formula & space group & method & remark & result \\
\hline
Ti4CuNiAl6 & P-3m1, trigonal & EAM (force field) & doubtful: it relaxed to a cell whose proportions differ from the given one's by over 8% & unit cell volume 192.4 Å³; number of formula units Z 1 \\
cubic CsO4Cl & - & SevenNet-l3i5 (machine-learned potential) & - & unit cell volume (24 atoms) 526.9 Å³; volume per atom 21.96 Å³ \\
Rb2CdZn2O4 & C2/m & GGA-PBEsol & - & unit-cell volume 284.7 Å³; number of formula units Z 2 \\
Bi3SbSe2Te4 & Pm, monoclinic & r2SCAN+D3(BJ) & - & unit cell volume 324.9 Å³; number of atoms in the cell 10 \\